Compound; Symmetry; Method; Remark; Result
Tl8Al; I4/mmm; mBEEF; -; "volume of the unit cell 518.1 Å³; number of atoms in the cell 18"
Mn2SnSeS2; No. 12; PBEsol; not the ground state; "unit-cell volume (Z = 4) 417.6 Å³; volume per atom 17.40 Å³"